Simulation summary

VGaF6 (space group R-3, #148); SevenNet-l3i5 (machine-learned potential); lowest optical-branch frequency at the BZ center (negative for an imaginary mode): 72.40 cm-1
monoclinic trinickel tetraselenide; r2SCAN meta-GGA; bulk elastic modulus: 82 GPa
MgTiV(PO4)3 (space group Cc, #9); r2SCAN+U; density of states effective mass for electrons: 12 m_e; electron effective density of states (Nc) at 300 K: 1e+21 cm^-3; energy separation to the next conduction band of the same spin: 0.00 eV; energy separation to the opposite-spin conduction band minimum: 0.06 eV; m_h*: 8.8 m_e; m_h* (DOS): 4.3 m_e
ordered ZnSn0.5Ge0.5As2 (space group I-4, #82); HSE06 with spin–orbit coupling; relaxation-time-normalized electrical conductivity of the undoped crystal parallel to the a axis at 600 K: 0.0010 ×10¹⁸ per Ω m s; relaxation-time-normalized electrical conductivity of the undoped crystal parallel to the a axis at 900 K: 0.027 ×10¹⁸ per Ω m s; undoped conductivity σ along lattice vector c divided by scattering time τ at 600 K: 0.0010 ×10¹⁸ per Ω m s; undoped conductivity σ along lattice vector c divided by scattering time τ at 900 K: 0.025 ×10¹⁸ per Ω m s
ordered Cd0.75Zn0.25Se (space group P-43m, #215); r2SCAN+rVV10; 11 component of the elastic stiffness tensor in Voigt notation: 70.3 GPa; 12 component of the elastic stiffness tensor in Voigt notation: 50.5 GPa; 44 component of the elastic stiffness tensor in Voigt notation: 24.8 GPa
NaSrCmWO6 (space group F-43m, #216); r2SCAN meta-GGA; VB1–VB2 splitting in the spin channel of the VBM: 0.00 eV
HgSn2I4 (space group R-3m); r2SCAN+rVV10; energy above the ground-state hull: 55 meV per atom; crystal binding energy relative to isolated atoms: 2.32 eV/atom; D_calc: 5.55 g cm⁻³; formation energy per atom including spin-orbit coupling: -0.364 eV/atom
K4BaF6 (space group R-3c); r2SCAN shifted to the HSE06 gap; refractive index in the long-wavelength limit: 1.41; high-frequency dielectric constant: 1.98; n(589 nm): 1.41; optical anisotropy Δn in the long-wavelength limit: 0.010; birefringence at 589 nm: 0.010; constringence: 87
FeCoSb6 (space group C2/m, #12); r2SCAN meta-GGA; average net Bader charge per Fe atom: 0.05 e; average net Bader charge per Co atom: -0.23 e; average net Bader charge per Sb atom: 0.03 e
K2SeF6 (space group P-3m1, #164); r2SCAN meta-GGA; density of states effective mass for electrons: 3.2 m_e; electron effective density of states (Nc) at 300 K: 1.4e+20 cm^-3; energy separation to the next conduction band: 0.83 eV; m_h*: 5.0 m_e; m_h* (DOS): 9.6 m_e; valence-band effective DOS at 300 K: 7.4e+20 cm^-3
Sr3CrN3 (space group P63/m, #176), CB electrons; r2SCAN with spin–orbit coupling (remark: The undoped crystal's own electrons and holes change the coefficient by 10 μV/K or more up to 10²⁰ per cm³ at 300 K, up to 10²¹ at 600 K and up to 10²¹ at 900 K, and the second set's often at heavier doping and lower temperature too. Those values, of which some even have their sign reversed, hang on the overlap, and on giving electrons and holes the same relaxation time. r2SCAN can close a real gap. HSE06 gives these bands no gap); peak thermoelectric power factor per relaxation time at 300 K: 0.090 ×10¹⁰ W/(m K² s); peak thermoelectric power factor per relaxation time at 600 K: 0.15 ×10¹⁰ W/(m K² s); peak thermoelectric power factor per relaxation time at 900 K: 0.20 ×10¹⁰ W/(m K² s)
Sc7Zr3 (space group C2/m); r2SCAN meta-GGA; DOS at the Fermi level: 1.16 per eV per atom
Sc8C3NS4 (space group R-3m, #166); r2SCAN meta-GGA; (ρλ)_max (worst transport axis): 35.1 ×10⁻¹⁶ Ω m²
CaNiPd6 (space group Fm-3m, #225), double counting: fixed, bands: pbesol, kelvin: 600; PBEsol+DMFT at 600 K with a fixed double counting; proportion of states on the magnetic ions at the poorer edge of the DMFT band gap, defined as 0 if the gap is absent or set by a broad band: 0.00 %
In2SnTe4 (space group I-4, #82), CB electrons; HSE06 with spin–orbit coupling; peak thermoelectric power factor per relaxation time at 300 K: 16 ×10¹⁰ W/(m K² s); peak thermoelectric power factor per relaxation time at 600 K: 33 ×10¹⁰ W/(m K² s); peak thermoelectric power factor per relaxation time at 900 K: 47 ×10¹⁰ W/(m K² s)
V4CrFe3 (space group C2, #5); r2SCAN meta-GGA; average distance between Cr and its 8 nearest neighbours: 2.474 Å; average distance between Fe and its 8 nearest neighbours: 2.487 Å